First-principles data

amorphous Ge43As17Se40 by r²SCAN+rVV10 (remark: a learned potential made the glass) => S<sub>vib</sub> at T = 300 K 4.68 k_B per atom, ZPE 27.7 meV per atom
non-crystalline Ti<sub>9.2</sub>Nb<sub>8</sub>Ta<sub>7.4</sub>Hf<sub>6.2</sub>O<sub>69.2</sub> by r²SCAN+rVV10 (remark: a learned potential made the glass) => S<sub>vib</sub> at T = 300 K 2.32 k_B per atom, ZPE 72.0 meV per atom
non-crystalline silicon-arsenic-tellurium (15 at.% Si, 21 at.% As and 64 at.% Te) by r²SCAN+rVV10 (remark: a learned potential made the glass) => S<sub>vib</sub> at T = 300 K 5.35 k_B per atom, ZPE 25.3 meV per atom
non-crystalline IGTO (In:Sn:Ga = 41:40:19) by r²SCAN+rVV10 (remark: a learned potential made the glass) => S<sub>vib</sub> at T = 300 K 2.49 k_B per atom, ZPE 65.9 meV per atom
amorphous Sb24Ge18S58 by r²SCAN+rVV10 (remark: a learned potential made the glass) => S<sub>vib</sub> at T = 300 K 4.20 k_B per atom, ZPE 35.6 meV per atom
amorphous cobalt-iron-boron (73 at.% Co, 15 at.% Fe and 12 at.% B) by DFT (r2SCAN) (remark: a learned potential made the glass) => S<sub>vib</sub> at T = 300 K 3.26 k_B per atom, ZPE 43.5 meV per atom
amorphous As23Se77 by r²SCAN+rVV10 (remark: a learned potential made the glass) => S<sub>vib</sub> at T = 300 K 5.21 k_B per atom, ZPE 25.2 meV per atom
non-crystalline Hf<sub>11.6</sub>La<sub>10.8</sub>Si<sub>7.9</sub>Al<sub>5.8</sub>O<sub>63.9</sub> by r²SCAN+rVV10 (remark: a learned potential made the glass) => S<sub>vib</sub> at T = 300 K 2.35 k_B per atom, ZPE 74.8 meV per atom